| compound | space group | functional | result |
|---|---|---|---|
| Mo2ZrTaP4 | Pmm2, orthorhombic | GGA-PBEsol | unit cell volume (8 atoms) 122.8 Å³; volume per atom 15.35 Å³ |
| rutile HfO2 | P42/mnm, tetragonal | r²SCAN | unit cell volume (6 atoms) 74.39 Å³; volume per atom 12.40 Å³ |